Simulation summary

Crystal; Functional; Elastic shear modulus [GPa]; Modulus of elasticity [GPa]
stillwellite-type BCaO5P; DFT (r2SCAN); 60; 151